Simulation summary

At the r2SCAN+rVV10 shifted to the HSE06 gap level, Ba₂InCrTe₅ (space group Cmc2₁) shows a refractive index at 589 nm (along a) of 3.08, a refractive index at 589 nm (along b) of 2.96 and a refractive index at 589 nm (along c) of 3.11.
According to r2SCAN+rVV10 shifted to the HSE06 gap, Cs₂PbCl₂F₂ (space group I4/mmm) has a refractive index at 589 nm (across c) of 1.73 and a refractive index at 589 nm (along c) of 1.84.